Computed values

formula, symmetry, functional, result
Zr4Ru2N, Fd-3m, PET-OMat-S+D3(BJ) (machine-learned potential), unit cell volume 1843 Å³; number of formula units Z 16; volume per atom 16.46 Å³
Cd2Sn2ZnSe5, R3m, PET-MAD-S 1.6 (machine-learned potential), unit cell volume (hexagonal axes) 710.2 Å³; number of atoms in the cell 30
YZr2B6, P6/mmm, r²SCAN, unit cell volume 97.65 Å³; number of atoms in the cell 9
LiCl, P4_2/mnm, r²SCAN, unit cell volume (8 atoms) 170.2 Å³; volume per atom 21.27 Å³
alpha-LaB3O6, -, r²SCAN, unit cell volume 422.4 Å³; number of atoms in the cell 40; volume per atom 10.56 Å³
HfMgS3, C2/m, r²SCAN, unit cell volume 427.4 Å³; number of atoms in the cell 20
Pd6Pt3AlLi2, C2/m, r2SCAN+SOC, unit cell volume 344.8 Å³; number of atoms in the cell 24
Li4SeS, P4/mmm, PBEsol, unit cell volume 97.63 Å³; number of formula units Z 1; volume per atom 16.27 Å³
In8AsP7, F-43m, r2SCAN+rVV10, unit cell volume 1651 Å³; number of formula units Z 4; volume per atom 25.80 Å³
WO2Br2, Cc, r2SCAN+rVV10, unit cell volume (Z = 4) 443.4 Å³; volume per atom 22.17 Å³
Cs2Cr3ThO12, R32, r²SCAN, "unit cell volume (hexagonal axes, 54 atoms) 1072 Å³"
GaInSr2S5, Cmc2_1, r²SCAN, unit cell volume 842.8 Å³; number of atoms in the cell 36
GaTa2Ge, P6_3/mmc, PBEsol, unit cell volume (8 atoms) 140.6 Å³
C8H10O4, P2_1, HSE06+D3, unit cell volume 371.5 Å³; number of formula units Z 2
FeSi2P4, Pnnm, r2SCAN+rVV10, unit cell volume 219.9 Å³; number of atoms in the cell 14
Pt3B, P6322, r²SCAN, unit cell volume 109.2 Å³; number of atoms in the cell 8
Ga3AlIn2Se6, Cm, rev-vdW-DF2, unit cell volume (24 atoms) 637.6 Å³
Be2PbSiP4, I-4, SG4, unit cell volume (16 atoms) 290.5 Å³
SnPbSeTe, R3m, SevenNet-l3i5 (machine-learned potential), "unit cell volume (hexagonal axes, Z = 3) 376.1 Å³"
CsRbSn2I6, P4/mmm, PBE, unit cell volume (10 atoms) 498.3 Å³; volume per atom 49.83 Å³
Cd2SrO3, Cmcm, r²SCAN, unit cell volume 403.4 Å³; number of atoms in the cell 24
NbTaO5, Pm, r²SCAN, unit cell volume (Z = 1) 96.85 Å³
KCu5Te4, I4mm, r2SCAN+rVV10, unit cell volume 442.8 Å³; number of formula units Z 2; volume per atom 22.14 Å³
half-Heusler RuNbSb, F-43m, MACE-MPA-0 (machine-learned potential), unit cell volume 236.2 Å³; number of atoms in the cell 12